Simulation summary

Q: What does r2SCAN with HSE06 band edges give for Ge vacancy in GeIrSe in P21 (site 2a at 0.15 0 0.13, in the growth that favours it most) (remark: further charges may be stable)?
A: The formation energy (charge +1, Fermi level at VBM) is 2.54 eV, the formation energy (charge 0, Fermi level at VBM) is 2.81 eV and the formation energy (charge -1, Fermi level at VBM) is 3.83 eV.

Q: What does r2SCAN with HSE06 band edges give for Si vacancy in NaLi3SiO4 in I41/a (in the growth that favours it most) (remark: further charges may be stable)?
A: The formation energy (charge +3, Fermi level at VBM) is 0.85 eV, the formation energy (charge +2, Fermi level at VBM) is 0.88 eV, the formation energy (charge +1, Fermi level at VBM) is 2.29 eV, the formation energy (charge 0, Fermi level at VBM) is 4.23 eV, the formation energy (charge -1, Fermi level at VBM) is 7.32 eV and the formation energy (charge -2, Fermi level at VBM) is 10.45 eV.

Task: estimate the r2SCAN with HSE06 band edges result for a B vacancy defect in B<sub>2</sub>BaF<sub>8</sub> in C2/m, #12 (growth conditions giving the lowest defect formation energy).
Answer: formation energy (charge +1, Fermi level at VBM) 1.58 eV, formation energy (charge 0, Fermi level at VBM) 4.13 eV, formation energy (charge -1, Fermi level at VBM) 7.37 eV, formation energy (charge -2, Fermi level at VBM) 11.64 eV and formation energy (charge -3, Fermi level at VBM) 17.50 eV

Q: What does r2SCAN with HSE06 band edges give for As replacing Se in Al<sub>2</sub>Se<sub>3</sub> in Cc, #9 (lattice site 4a (0.36 0.41 0.12), growth environment most favourable for its incorporation) (remark: further charges may be stable)?
A: The formation energy (charge +2, Fermi level at VBM) is 1.56 eV, the formation energy (charge +1, Fermi level at VBM) is 1.30 eV, the formation energy (charge 0, Fermi level at VBM) is 0.97 eV and the formation energy (charge -1, Fermi level at VBM) is 1.90 eV.

Task: estimate the r2SCAN with HSE06 band edges result for In on Ba's site in Ba3In2O6 in I4/mmm (site 2a at 0 0 0, in the growth that favours it most).
Answer: formation energy (charge +1, Fermi level at VBM) -0.74 eV and formation energy (charge 0, Fermi level at VBM) 1.34 eV

Task: estimate the r2SCAN with HSE06 band edges result for O replacing As in AsGe<sub>2</sub>P<sub>3</sub>Zn<sub>2</sub> in C2, #5 (growth conditions giving the lowest defect formation energy) (remark: further charges may be stable).
Answer: formation energy (charge +1, Fermi level at VBM) 1.36 eV, formation energy (charge 0, Fermi level at VBM) 2.14 eV and formation energy (charge -1, Fermi level at VBM) 2.90 eV

Task: estimate the r2SCAN with HSE06 band edges result for Bi replacing Ga in zinc-blende AsGa in F-43m, #216 (growth conditions giving the lowest defect formation energy) (remark: further charges may be stable).
Answer: formation energy (charge +2, Fermi level at VBM) 0.85 eV, formation energy (charge +1, Fermi level at VBM) 1.07 eV and formation energy (charge 0, Fermi level at VBM) 1.81 eV

Task: estimate the r2SCAN with HSE06 band edges result for Fr vacancy in Fr3Lu(PO4)2 in P-3m1 (site 2d at 1/3 2/3 0.23, in the growth that favours it most) (remark: further charges may be stable).
Answer: formation energy (charge 0, Fermi level at VBM) 1.09 eV and formation energy (charge -1, Fermi level at VBM) 2.41 eV

Task: estimate the r2SCAN+rVV10 with HSE06 band edges result for a Te-on-Cd antisite in ordered Mg<sub>0.5</sub>Cd<sub>0.5</sub>Te in P-4m2, #115 (growth conditions giving the lowest defect formation energy) (remark: further charges may be stable).
Answer: formation energy (charge +2, Fermi level at VBM) 0.69 eV, formation energy (charge +1, Fermi level at VBM) 0.96 eV, formation energy (charge 0, Fermi level at VBM) 1.64 eV, formation energy (charge -1, Fermi level at VBM) 3.30 eV and formation energy (charge -2, Fermi level at VBM) 4.96 eV

Task: estimate the r2SCAN with HSE06 band edges result for a Mg vacancy defect in Cu<sub>2</sub>MgSe<sub>3</sub>SiTe in Cm, #8 (growth conditions giving the lowest defect formation energy) (remark: further charges may be stable).
Answer: formation energy (charge +2, Fermi level at VBM) 2.28 eV, formation energy (charge -1, Fermi level at VBM) 1.66 eV and formation energy (charge -2, Fermi level at VBM) 2.00 eV

Q: What does r2SCAN with HSE06 band edges give for a H vacancy defect in H<sub>5</sub>PdRb<sub>3</sub> in P4/mbm, #127 (Wyckoff site 2b, x = 0, y = 0, z = 0.5, at equilibrium with the host's decomposition phases) (remark: further charges may be stable)?
A: The formation energy (charge +1, Fermi level at VBM) is -1.98 eV, the formation energy (charge 0, Fermi level at VBM) is 0.59 eV and the formation energy (charge -1, Fermi level at VBM) is 4.16 eV.

Q: What does r2SCAN with HSE06 band edges give for a C vacancy defect in beta-C<sub>2</sub>O<sub>4</sub>Zn (growth conditions giving the lowest defect formation energy)?
A: The formation energy (charge +1, Fermi level at VBM) is 2.01 eV, the formation energy (charge 0, Fermi level at VBM) is 3.27 eV, the formation energy (charge -1, Fermi level at VBM) is 6.09 eV and the formation energy (charge -2, Fermi level at VBM) is 9.22 eV.

Q: What does r2SCAN with HSE06 band edges give for Li on Mg's site in CaMg3GeN4 in Cm (site 2a at 0.79 0 0.15, in equilibrium with the phases into which the crystal would decompose) (remark: further charges may be stable)?
A: The formation energy (charge 0, Fermi level at VBM) is 1.71 eV and the formation energy (charge -1, Fermi level at VBM) is 2.44 eV.

Q: What does r2SCAN with HSE06 band edges give for Al replacing Be in BeHgSe<sub>2</sub> in Pna2<sub>1</sub>, #33 (growth conditions giving the lowest defect formation energy)?
A: The formation energy (charge +1, Fermi level at VBM) is -1.00 eV, the formation energy (charge 0, Fermi level at VBM) is 0.91 eV and the formation energy (charge -1, Fermi level at VBM) is 3.36 eV.

Task: estimate the r2SCAN+rVV10 with HSE06 band edges result for a Se-on-Te antisite in Ag<sub>2</sub>Al<sub>2</sub>Se<sub>3</sub>Te in C2, #5 (growth conditions giving the lowest defect formation energy) (remark: Its formation energy is below zero at every Fermi level, so either the crystal takes up this defect in bulk, or a competing phase that would limit it isn't listed).
Answer: formation energy (charge 0, Fermi level at VBM) -0.17 eV

Task: estimate the r2SCAN with HSE06 band edges result for N on O's site in BiTeO4 in C2 (site 4c at 0.1 0.3 0.36, in the growth that favours it most).
Answer: formation energy (charge +1, Fermi level at VBM) 3.19 eV, formation energy (charge 0, Fermi level at VBM) 4.24 eV and formation energy (charge -1, Fermi level at VBM) 5.55 eV

Q: What does r2SCAN+rVV10 with HSE06 band edges give for a Sr vacancy defect in Rb<sub>2</sub>S<sub>4</sub>SrTh in P2/m, #10 (growth conditions giving the lowest defect formation energy) (remark: further charges may be stable)?
A: The formation energy (charge -2, Fermi level at VBM) is 5.15 eV.

Q: What does r2SCAN with HSE06 band edges give for N replacing O in In<sub>2</sub>O<sub>9</sub>Sc<sub>4</sub> in P-3c1, #165 (defect at 6f (0.31, 0, 0.25), synthesis conditions under which it forms most readily) (remark: further charges may be stable)?
A: The formation energy (charge +3, Fermi level at VBM) is -0.93 eV, the formation energy (charge +2, Fermi level at VBM) is 0.25 eV, the formation energy (charge +1, Fermi level at VBM) is 1.96 eV, the formation energy (charge 0, Fermi level at VBM) is 3.28 eV and the formation energy (charge -1, Fermi level at VBM) is 5.47 eV.

Q: What does r2SCAN with HSE06 band edges give for F on O's site in ilmenite-type ZnSnO3 in R-3 (in the growth that favours it most)?
A: The formation energy (charge +1, Fermi level at VBM) is -2.72 eV and the formation energy (charge 0, Fermi level at VBM) is 0.62 eV.

Task: estimate the r2SCAN+rVV10 with HSE06 band edges result for F replacing O in C<sub>9</sub>H<sub>5</sub>CrNO<sub>4</sub> in P2<sub>1</sub>/c, #14 (Wyckoff 4e, x = 0.45, y = 0.62, z = 0.05, equilibrated with the competing phases the compound would decompose into) (remark: further charges may be stable).
Answer: formation energy (charge 0, Fermi level at VBM) 1.62 eV and formation energy (charge -1, Fermi level at VBM) 3.51 eV

Q: What does r2SCAN with HSE06 band edges give for Al replacing Zn in AsGaSZn in R3m, #160 (growth conditions giving the lowest defect formation energy)?
A: The formation energy (charge +1, Fermi level at VBM) is -0.56 eV, the formation energy (charge 0, Fermi level at VBM) is 1.34 eV and the formation energy (charge -1, Fermi level at VBM) is 3.95 eV.

Task: estimate the r2SCAN with HSE06 band edges result for Mg replacing Dy in DyNbO<sub>4</sub> in I4<sub>1</sub>/a, #88 (growth conditions giving the lowest defect formation energy).
Answer: formation energy (charge +2, Fermi level at VBM) 0.31 eV, formation energy (charge +1, Fermi level at VBM) 1.18 eV and formation energy (charge -1, Fermi level at VBM) 3.36 eV

Q: What does r2SCAN+rVV10 with HSE06 band edges give for La replacing Ca in Ba<sub>2</sub>CaTe<sub>3</sub> in P-3m1, #164 (growth conditions giving the lowest defect formation energy)?
A: The formation energy (charge +1, Fermi level at VBM) is -1.86 eV, the formation energy (charge -2, Fermi level at VBM) is 5.02 eV and the formation energy (charge -3, Fermi level at VBM) is 7.38 eV.

Q: What does r2SCAN with HSE06 band edges give for a Cu-on-Zn antisite in CuGaSe<sub>3</sub>Zn in Cm, #8 (growth conditions giving the lowest defect formation energy)?
A: The formation energy (charge 0, Fermi level at VBM) is 0.05 eV and the formation energy (charge -1, Fermi level at VBM) is 0.45 eV.

Task: estimate the r2SCAN+rVV10 with HSE06 band edges result for Co on Al's site in Al4Sb3As in P-43m (in the growth that favours it most).
Answer: formation energy (charge +1, Fermi level at VBM) 2.37 eV, formation energy (charge 0, Fermi level at VBM) 2.25 eV, formation energy (charge -1, Fermi level at VBM) 2.55 eV and formation energy (charge -2, Fermi level at VBM) 4.08 eV

Q: What does r2SCAN with HSE06 band edges give for Li on Mg's site in Mg2ZnP2 in P3m1 (site 1a at 0 0 0, in the growth that favours it most)?
A: The formation energy (charge 0, Fermi level at VBM) is 1.03 eV and the formation energy (charge -1, Fermi level at VBM) is 1.03 eV.

Q: What does r2SCAN with HSE06 band edges give for an In vacancy defect in CuInS<sub>4</sub>Si in I-4, #82 (growth conditions giving the lowest defect formation energy) (remark: further charges may be stable)?
A: The formation energy (charge +1, Fermi level at VBM) is 2.19 eV, the formation energy (charge -1, Fermi level at VBM) is 3.94 eV, the formation energy (charge -2, Fermi level at VBM) is 5.03 eV and the formation energy (charge -3, Fermi level at VBM) is 6.58 eV.

Q: What does r2SCAN+rVV10 with HSE06 band edges give for Sn replacing As in As<sub>2</sub>Se<sub>3</sub> in C2/m, #12 (most favourable growth environment for this defect, position 4i, (x, y, z) = (0.3, 0, 0.86)) (remark: further charges may be stable)?
A: The formation energy (charge +1, Fermi level at VBM) is -0.17 eV.

Task: estimate the r2SCAN+rVV10 with HSE06 band edges result for Mo replacing Nb in K<sub>3</sub>NbSe<sub>4</sub> in Pnma, #62 (growth conditions giving the lowest defect formation energy).
Answer: formation energy (charge +1, Fermi level at VBM) -1.36 eV, formation energy (charge 0, Fermi level at VBM) -0.06 eV and formation energy (charge -1, Fermi level at VBM) 2.02 eV

Task: estimate the r2SCAN+rVV10 with HSE06 band edges result for a La vacancy defect in AgBaLaSSe<sub>2</sub> in Cmcm, #63 (growth conditions giving the lowest defect formation energy) (remark: further charges may be stable).
Answer: formation energy (charge +3, Fermi level at VBM) 1.85 eV, formation energy (charge +2, Fermi level at VBM) 2.06 eV, formation energy (charge +1, Fermi level at VBM) 2.25 eV, formation energy (charge -1, Fermi level at VBM) 3.00 eV, formation energy (charge -2, Fermi level at VBM) 4.04 eV and formation energy (charge -3, Fermi level at VBM) 5.30 eV

Q: What does r2SCAN with HSE06 band edges give for C replacing N in 4H-AlN (lattice site 2a (0 0 0.31), growth environment most favourable for its incorporation)?
A: The formation energy (charge 0, Fermi level at VBM) is 2.21 eV and the formation energy (charge -1, Fermi level at VBM) is 4.17 eV.

Task: estimate the r2SCAN+rVV10 with HSE06 band edges result for a Cd-on-Te antisite in ordered Mg<sub>0.25</sub>Cd<sub>0.75</sub>Te in I-42m, #121 (growth conditions giving the lowest defect formation energy) (remark: further charges may be stable).
Answer: formation energy (charge +2, Fermi level at VBM) 0.26 eV, formation energy (charge +1, Fermi level at VBM) 1.34 eV, formation energy (charge 0, Fermi level at VBM) 2.35 eV, formation energy (charge -1, Fermi level at VBM) 4.26 eV and formation energy (charge -2, Fermi level at VBM) 6.31 eV